First-principles data

Task: estimate the DFT (LDA) result for AgW3 (Fm-3m).
Answer: unit cell volume 248.9 Å³ and number of formula units Z 4

Q: What does DFT-PBEsol give for TaCo2Al (Fm-3m)?
A: The unit-cell volume is 204.1 Å³ and the number of atoms in the cell is 16.

Task: estimate the DFT-PBE result for NbTiC<sub>2</sub> (P4/mmm).
Answer: conventional cell volume (Z = 1) 42.96 Å³

Q: What does r2SCAN+D3(BJ) give for Hf<sub>2</sub>Pt<sub>2</sub>GaSb (I-42d)?
A: The volume of the conventional unit cell (24 atoms) is 483.6 Å³.

Task: estimate the DFT-PBEsol result for Sr<sub>2</sub>IrIn<sub>2</sub> (C2/m).
Answer: volume of the unit cell (20 atoms) 558.2 Å³ and volume per atom 27.91 Å³

Task: estimate the HSEsol result for Ba<sub>4</sub>Lu<sub>3</sub>HO<sub>7</sub>I<sub>2</sub> (I4mm).
Answer: cell volume V 683.7 Å³ and number of atoms in the cell 34

Q: What does DFT-PBEsol give for Ti<sub>4</sub>S<sub>5</sub> (I4/m)?
A: The volume of the unit cell is 281.1 Å³ and the number of formula units Z is 2.

Task: estimate the DFT-PBE result for Li<sub>4</sub>I<sub>3</sub>Br (I-42m).
Answer: cell volume 500.8 Å³ and number of atoms in the cell 16

Task: estimate the DFT (r2SCAN) result for CaVC (Cmme).
Answer: unit cell volume 3217 Å³ and number of formula units Z 52

Q: What does PET-OMAD-S (machine-learned potential) give for Zr<sub>2</sub>PdN (R3m)?
A: The unit cell volume (hexagonal axes, 12 atoms) is 182.9 Å³ and the volume per atom is 15.24 Å³.

Task: estimate the DFT (LDA) result for monostrontium ruthenate (Cmcm).
Answer: volume of the conventional unit cell (Z = 4) 231.2 Å³

Q: What does r2SCAN+U give for cobalt(IV) oxide (I-42d)?
A: The unit cell volume (Z = 4) is 229.2 Å³.

Task: estimate the DFT (r2SCAN) result for YAu2Si2 (I4/mmm).
Answer: unit cell volume 183.7 Å³, number of atoms in the cell 10 and volume per atom 18.37 Å³

Task: estimate the PET-OMAD-S (machine-learned potential) result for AlRhPdZn (F-43m).
Answer: unit cell volume (16 atoms) 214.3 Å³

Task: estimate the DFT-PBEsol result for Cu6SnWSe8 (F-43m).
Answer: volume of the conventional unit cell (Z = 4) 1408 Å³

Task: estimate the DFT (r2SCAN) result for SrPdO<sub>3</sub> (P6<sub>3</sub>22).
Answer: cell volume (Z = 2) 152.8 Å³